DFT results

| Crystal | Symmetry | System | Method | Remark | Result |
|---|---|---|---|---|---|
| SbO2 | Pna21 | (001) surface | r²SCAN | may be polar | surface energy per unit area 1.27 J/m² |
| monoclinic ScZrCu$_{3}$ | #12 | - | r²SCAN | - | Im ε$_{inter}$ at ħω = 3 eV 14; Im ε$_{inter}$ at ħω = 5 eV 7.4 |
| monoclinic NiSe$_{4}$ | #15 | - | r2SCAN+rVV10 | the magnetic order is undecided | maximum local magnetic moment 0.48 μ_B; saturation magnetisation μ_0M_s 0.00 T; absolute DOS spin polarization at E$_{F}$ 0.00 %; energy of the lowest non-ferromagnetic order relative to the ferromagnetic state -1 meV per magnetic atom |
| triclinic Pb$_{4}$S$_{7}$O | #1 | - | rev-vdW-DF2 | - | density of states within about 0.4 eV of the Fermi energy 0.399 states/eV per atom |